DFT results

Q: What does DFT-LDA give for Ba3Sb2O8 [R-3m]?
A: The unit cell volume (hexagonal axes) is 648.6 Å³ and the number of atoms in the cell is 39.

Task: estimate the r²SCAN result for WHfC2 [P63/mmc].
Answer: unit cell volume (Z = 4) 180.6 Å³ and volume per atom 11.29 Å³

Q: What does r2SCAN+rVV10 give for YBi7S12 [P21/m]?
A: The volume of the unit cell is 977.2 Å³, the number of formula units Z is 2 and the volume per atom is 24.43 Å³.

Q: What does r²SCAN give for IrFe [Pm-3m]?
A: The unit-cell volume is 26.74 Å³ and the number of formula units Z is 1.

Q: What does optB88-vdW give for BiPb11 [Pmm2]?
A: The conventional cell volume is 402.9 Å³ and the number of formula units Z is 1.

Q: What does PET-MAD-S 1.6 (machine-learned potential) give for GaIn5P6 [Cm]?
A: The unit cell volume is 593.7 Å³ and the number of formula units Z is 2.

Task: estimate the HSE result for AlCu2 [Cmcm].
Answer: unit cell volume 152.3 Å³, number of atoms in the cell 12 and volume per atom 12.69 Å³

Q: What does GGA-PBEsol give for CdHgSSe [R3m]?
A: The conventional cell volume (hexagonal axes) is 644.6 Å³, the number of formula units Z is 6 and the volume per atom is 26.86 Å³.